Simulation summary

PET-MAD-S 1.6 (machine-learned potential) predicts that Y3Ag2AuCu3In3 in Imm2, #44 has a conventional cell volume of 473.2 Å³ and a number of formula units Z of 2.